Computed values

compound; symmetry; system; functional; remark; result; experimental value
P63mc BeO(10-10) on C2/c CaAl4O7(100); -; -; r2SCAN+rVV10; -; "work of separation 1.12 J/m²; shortest distance across 1.60 Å; interface dipole 1.61 eV"; -
Sc-Pd-Au compound ScPdAu6; No. 12; -; r²SCAN; -; elastic constant (C46) 15.9 GPa; -
lanthanum nickel iridium arsenide (LaNiIrAs2); No. 129; -; r²SCAN; -; resistivity times mean free path along worst axis 41.5 ×10⁻¹⁶ Ω m²; -
calcium indium nitride (Ca4In2N); No. 141; -; HSE06 + spin-orbit coupling; -; "undoped Seebeck coefficient (a, 300 K) 6 μV/K; undoped Seebeck coefficient (a, 600 K) 15 μV/K; undoped Seebeck coefficient (a, 900 K) 22 μV/K; undoped Seebeck coefficient (c, 900 K) 18 μV/K"; -
BaBi3Fe3TiO12; No. 146; -; r2SCAN+U; without LO-TO splitting; highest zone-center phonon 757 cm-1; -
Hg3GeO4; P1; -; r2SCAN+rVV10; -; "electron mass (at 15° from [11−1]) 0.43 m_e; electron mass (at 9° from [1−11]) 0.72 m_e; electron mass (at 5° from [011]) 0.89 m_e"; -
lead manganese iodide (Pb2MnI6); No. 162; -; HSE; -; sizes of the largest moments within atomic spheres (Mn) 4.65 μB; -
Na3CmF8; No. 139; -; r²SCAN; -; "formation energy with spin-orbit coupling -3.028 eV/atom; states at Fermi level with spin-orbit coupling 0.35 per eV per atom"; -
Y-Al compound Y2Al; No. 62; -; r²SCAN; -; bulk modulus 57 GPa; -
Mg-Co-Cu compound Mg4CoCu3; No. 123; -; GGA-PBEsol; -; "lattice constant a 4.371 Å; lattice constant c 6.139 Å; density 4.910 g/cm³; mean distance to the nearest neighbour 2.662 Å; mean distance from Mg to its 14 nearest neighbours 2.848 Å"; -
Cu3SbS4; Pmn21; -; r²SCAN; -; calculated band gap 0.0 eV; Cu3SbS4 (famatinite, I-42m): band gap 0.74 eV (298 K)
barium niobium oxide (Ba2Nb2O7); No. 2; (100)-oriented surface; r²SCAN; -; surface energy 0.5 J/m2; -